Simulation summary

tungsten iron silicide (W2Fe8Si5) (space group P4_2/mnm) | r2SCAN | total magnetic moment 18.73 μB/formula unit
gamma-nickel orthosilicate | r2SCAN | total magnetic moment 0.00 μB/formula unit
L10 iron platinum | HSE06+D3 | total magnetic moment 3.6 μB/formula unit
Cs1 Ge1 I1 O6 (space group P312) | PBE | total magnetic moment 0.00 μB/formula unit
N2 O2 Rb1 Y2 Zr1 (space group R-3m) | r²SCAN+rVV10 | total magnetic moment 0.00 μB/formula unit
Ag14 O37 Sb12 (space group R3) | r2SCAN | total magnetic moment 0.00 μB/formula unit
Ho1 La1 S2 Se1 (space group Pnma) | PBE (remark: 4f moments left out) | total magnetic moment 0.00 μB/formula unit
B1 K1 O4 Si1 (space group C2) | r2SCAN | total magnetic moment 0.00 μB/formula unit
CuZnCl4 (space group P-4m2) | PBE+D3(BJ) (remark: another spin order may be lower) | total magnetic moment 0.90 μB/formula unit
iron cobalt germanide (Fe3Co4Ge) (space group P4/nmm) | r2SCAN | total magnetic moment 15.70 μB/formula unit
sodium chromium oxide (NaCr3O8) (space group P2_1/c) | r²SCAN+U | total magnetic moment 0.00 μB/formula unit
Co1 O14 S2 Te2 Y2 (space group P-1) | r²SCAN+U (remark: the magnetic order is undecided) | total magnetic moment 3.00 μB/formula unit
Ac2 As2 O3 Ti2 (space group I4/mmm) | r2SCAN (remark: the magnetic order is undecided) | total magnetic moment 1.40 μB/formula unit
MnInAl2 intermetallic (space group I4/mmm) | r²SCAN-L (remark: other calculations of this phase find no net moment) | total magnetic moment 2.01 μB/formula unit
Ru2CoSn intermetallic (space group P4_2/mmc) | r2SCAN (remark: another spin order may be lower) | total magnetic moment 3.86 μB/formula unit
DyNbO4 (space group C2/c) | MS0 (remark: other calculations of this phase find no net moment) | total magnetic moment 5.00 μB/formula unit
SrLa14Mg intermetallic (space group P4/mmm) | r2SCAN | total magnetic moment 0.55 μB/formula unit
Al16 Cu12 Na1 O48 Th2 Tl1 (space group Cmmm) | r2SCAN | total magnetic moment 0.00 μB/formula unit
vanadium nickel phosphide (V4NiP) (space group I422) | r2SCAN | total magnetic moment 0.00 μB/formula unit
Co1 Cr1 Fe1 Mn1 N4 (space group P4/nmm) | r2SCAN | total magnetic moment 4.07 μB/formula unit
Zr2CoAu2 (space group I4/mmm) | LDA | total magnetic moment 0.00 μB/formula unit
1T-TiSe2 (space group P-3m1) | r²SCAN+rVV10 | total magnetic moment 0.00 μB/formula unit
barium cobalt tantalum oxide (Ba2CoTaO6) (space group P4/mbm) | r²SCAN+U | total magnetic moment 0.00 μB/formula unit
titanium tantalum oxide (TiTaO4) (space group I4_1md) | r²SCAN+rVV10 (remark: other calculations of this phase find no net moment) | total magnetic moment 1.00 μB/formula unit
S3 Se5 V4 (space group Cm) | rVV10 (remark: another spin order may be lower) | total magnetic moment 2.89 μB/formula unit
BaPt (space group P63/mmc) | r²SCAN+rVV10 | total magnetic moment 0.00 μB/formula unit
neodymium rhodium phosphide (NdRh2P2) (space group P4/nmm) | PBEsol (remark: other calculations of this phase find no net moment) | total magnetic moment 3.26 μB/formula unit
CoPt intermetallic (space group Pnma) | PBEsol | total magnetic moment 2.29 μB/formula unit
potassium sodium aluminum fluoride (KNaAlF5) (space group P4/mmm) | r²SCAN+rVV10 | total magnetic moment 0.00 μB/formula unit
Sc2MnFeAu8 intermetallic (space group I4/mmm) | v2-sregTM (remark: another spin order may be lower) | total magnetic moment 7.37 μB/formula unit
Ti6Rh2MnCo3 intermetallic (space group I4mm) | PBEsol (remark: another spin order may be lower) | total magnetic moment 1.77 μB/formula unit
Mn6Pd3Pt7 intermetallic (space group Pm-3m) | r2SCAN | total magnetic moment 0.00 μB/formula unit